* epitaxial SrZrO3/Ge(001) stack, with 0 added O atoms: r2SCAN with HSE06 band edges (remark: this method failed its lab check) hole barrier 3.22 eV, photoemission threshold 2.17 eV
* a-La0.8Sc0.2O1.5/GaN stack: r2SCAN with hybrid band edges (remark: a learned potential made the glass) hole barrier 0.119 eV
* crystalline AlV in contact with a-HfO2, interfacial oxygen 4.5 nm⁻²: r2SCAN with HSE06 band edges (remark: a learned potential made the glass; doubtful) hole barrier 4.15 eV
* crystalline MoTaC2 in contact with a-ZrO2, interfacial oxygen 4.5 nm⁻²: r2SCAN with HSE06 band edges (remark: a learned potential made the glass; doubtful) hole barrier 3.932 eV
* crystalline TaWC2 in contact with a-HfO2, interfacial oxygen 2 nm⁻²: r2SCAN with HSE06 band edges (remark: a learned potential made the glass; doubtful) hole barrier 3.025 eV
* FeIr in contact with a-HfO2: r2SCAN with HSE06 band edges (remark: a learned potential made the glass; doubtful) hole barrier 3.339 eV
* amorphous Ti0.9Mg0.1O1.9 on 4H-SiC: r2SCAN with hybrid band edges (remark: a learned potential made the glass) hole barrier 1.95 eV
* I41/amd Sn(110) on P21/m Bi2In4S9(001): r2SCAN+rVV10 with HSE06 band edges (remark: this method failed a lab check: a barrier's change between two metals on one substrate) hole barrier 1.64 eV
* Be in contact with a-Al2O3: r2SCAN with HSE06 band edges (remark: a learned potential made the glass; doubtful) hole barrier 4.74 eV
* amorphous Mg0.8Nd0.2O1.1 on GaN: r2SCAN with hybrid band edges (remark: a learned potential made the glass; 4f levels left out) hole barrier 1.50 eV
* amorphous La0.8Al0.2O1.5 on 4H-SiC: r2SCAN with hybrid band edges (remark: a learned potential made the glass) hole barrier 1.825 eV
* crystalline Ta3NbC4 in contact with a-HfSiO4, interfacial oxygen 7 nm⁻²: r2SCAN with HSE06 band edges (remark: a learned potential made the glass; doubtful) hole barrier 4.162 eV
* a-Hf0.6Tb0.4O1.8/4H-SiC stack: r2SCAN with hybrid band edges (remark: a learned potential made the glass; 4f levels left out) hole barrier 2.29 eV
* PdTe2–1L PbI2 interface: r2SCAN+rVV10 with HSE06 band edges (remark: this method failed a lab check: a barrier's change between two contacts, against spectra) hole barrier 2.076 eV
* amorphous Al0.5La0.5O0.91N0.39 on GaN: r2SCAN with hybrid band edges (remark: a learned potential made the glass) hole barrier -0.426 eV
* RuO2(110)–1L BiOBr interface: r2SCAN+rVV10 with HSE06 band edges (remark: this method failed a lab check: a barrier's change between two contacts, against spectra) hole barrier 2.762 eV
* amorphous Y0.9Ga0.1O1.5 on 4H-SiC: r2SCAN with hybrid band edges (remark: a learned potential made the glass) hole barrier 2.67 eV
* amorphous Al0.8Mg0.2O0.85N0.37 on 4H-SiC: r2SCAN with hybrid band edges (remark: a learned potential made the glass) hole barrier 1.52 eV
* a-Dy0.7Hf0.3O1.65/GaN stack: r2SCAN with hybrid band edges (remark: a learned potential made the glass; 4f levels left out) hole barrier 1.27 eV
* largely disordered Al3Os in contact with a-HfO2, interfacial oxygen 2 nm⁻²: r2SCAN with HSE06 band edges (remark: a learned potential made the glass; doubtful) hole barrier 4.223 eV
* crystalline Zr3TaC4 on amorphous ZrO2 with 2 O/nm² between them: r2SCAN with HSE06 band edges (remark: a learned potential made the glass; doubtful) hole barrier 2.972 eV
* largely disordered Ca3Sc in contact with a-Al2O3, interfacial oxygen 4.5 nm⁻²: r2SCAN with HSE06 band edges (remark: a learned potential made the glass; doubtful) hole barrier 5.197 eV
* crystalline Ir in contact with a-ZrO2, interfacial oxygen 4.5 nm⁻²: r2SCAN with HSE06 band edges (remark: a learned potential made the glass; doubtful) hole barrier 2.56 eV
* crystalline NbZn in contact with a-ZrO2: r2SCAN with HSE06 band edges (remark: a learned potential made the glass; doubtful) hole barrier 3.986 eV
* amorphous Si0.7Sr0.3O1.7 on 4H-SiC: r2SCAN with hybrid band edges (remark: a learned potential made the glass) hole barrier 2.645 eV
* AgPt on amorphous Al2O3: r2SCAN with HSE06 band edges (remark: a learned potential made the glass; doubtful) hole barrier 4.009 eV
* a-Ta0.7Dy0.3O2.2/4H-SiC stack: r2SCAN with hybrid band edges (remark: a learned potential made the glass; 4f levels left out) hole barrier 2.306 eV
* crystalline TaAlN2 in contact with a-Al2O3, interfacial oxygen 7 nm⁻²: r2SCAN with HSE06 band edges (remark: a learned potential made the glass; doubtful) hole barrier 3.985 eV
* crystalline Hf3AlC4 in contact with a-HfO2, interfacial oxygen 2 nm⁻²: r2SCAN with HSE06 band edges (remark: a learned potential made the glass; doubtful) hole barrier 4.405 eV
* amorphous Y0.9Mg0.1O1.45 on 4H-SiC: r2SCAN with hybrid band edges (remark: a learned potential made the glass) hole barrier 2.506 eV
* cubic LaPd3(100) contact on emplectite BiCuS2(001): r2SCAN+rVV10 with HSE06 band edges (remark: this method failed a lab check: a barrier's change between two metals on one substrate) hole barrier 1.18 eV
* IrTi in contact with a-HfSiO4: r2SCAN with HSE06 band edges (remark: a learned potential made the glass; doubtful) hole barrier 4.633 eV